Computed values

Ti₆Ga₂Se (#225) / r2SCAN / Poisson's ratio (Hill): 0.330 / longitudinal wave velocity of the polycrystalline aggregate: 5.632 km s⁻¹ / isotropic aggregate VS: 2.837 km s⁻¹ / elastic Debye temperature θD: 363.2 K